{"formula": "HfCoRhCu", "sg": "Pmmm", "xc": "r2SCAN with spin–orbit coupling", "magnetization due to electron spin [T]": 0.18}
{"formula": "SmPtAs", "sg": "P63/mmc", "xc": "r2SCAN meta-GGA", "volume per atom [Å3/atom]": 21.0}
{"formula": "Cd5PoS4", "sg": "I-4m2", "xc": "r2SCAN+rVV10", "in-plane electron effective mass m*ab [m₀]": 0.084, "conduction-band effective mass along c [m₀]": 0.12}
{"formula": "Ru (0001) bonded to WSi2 (110) (molybdenum disilicide type)", "xc": "r2SCAN+rVV10", "separation between the metal and substrate slabs [Å]": 2.02}